First-principles data

crystal & symmetry & functional & result \\
\hline
Cu2ZnSiTe2Se2 & C2 & r2SCAN & elastic tensor component C$_{46}$ 1.1 GPa \\
Ti$_2$NbFe & P4/mmm, no. 123 & r2SCAN & elastic tensor component C$_{11}$ 235 GPa; elastic tensor component C$_{12}$ 80.7 GPa; elastic tensor component C$_{13}$ 101 GPa; elastic tensor component C$_{33}$ 197 GPa; elastic tensor component C$_{44}$ 67.2 GPa; elastic tensor component C$_{66}$ 26.2 GPa \\
Ca4Y3S8 & C2/m & r2SCAN & elastic tensor component C$_{46}$ -0.1 GPa \\
C$_{17}$H$_{11}$LaO$_{11}$ & P$\bar{1}$, no. 2 & r2SCAN+rVV10 & elastic tensor component C$_{45}$ -1.1 GPa; elastic tensor component C$_{46}$ 0.2 GPa; elastic tensor component C$_{56}$ -15.6 GPa \\